Computed values

r2SCAN predicts that CuPtZrHf (Amm2, no. 38) has a magnetic moment of 0.29 μB per formula unit. HSE06 gives CuAg2Co (P4/mmm, no. 123) (remark: another spin order may be lower) a net moment per formula unit of 2.33 μB. r2SCAN gives WZrN2 (P4/mmm, no. 123) (remark: the magnetic order is undecided) a total magnetic moment per formula unit of 0.00 μB. r2SCANh gives LiCuO (I4/mmm) a total spin moment of 0.00 μB/formula unit. r2SCAN+rVV10 predicts that TiGaInScO6 (R3, no. 146) (remark: another spin order may be lower) has a magnetic moment of 1.00 μB/formula unit. r2SCAN+rVV10 gives PaCrTl2Se4 (P2/m, no. 10) a total spin moment of 5.00 μB/formula unit. r2SCAN+rVV10 predicts that Cu2Fe2WS5 (P21/c) has a magnetic moment of 0.00 μB per formula unit. PBEsol predicts that Ni5Pt3CoFe3 (Pmmm, no. 47) (remark: another spin order may be lower) has a magnetic moment per formula unit of 14.99 μB. r2SCAN gives Hf4Ta2InPbB8 (P3m1) a total magnetic moment of 0.00 μB/formula unit. r2SCAN predicts that Zn17Tm2 (R-3m, no. 166) (remark: 4f moments left out) has a magnetic moment of 0.00 μB/formula unit. r2SCAN+rVV10 predicts that NbTiCa2O6 (P2_1/c, no. 14) (remark: the magnetic order is undecided) has a total spin moment of 0.00 μB/formula unit. HSE06 gives V4Bi6SrO20 (P-1, no. 2) a total moment μ_tot of 0.00 μB per formula unit. r2SCAN+rVV10 gives WMnCsBr6 (F-43m, no. 216) a net magnetic moment of 0.00 μB/formula unit. r2SCAN+rVV10 predicts that chalcopyrite AlGaAs2 has a total spin moment per formula unit of 0.00 μB. HSE06 predicts that Ag2TaNbO6 (R3) has a net moment of 0.00 μB/formula unit. r2SCAN+rVV10 predicts that PdCrAs (Pnma, no. 62) has a magnetic moment of 3.14 μB per formula unit.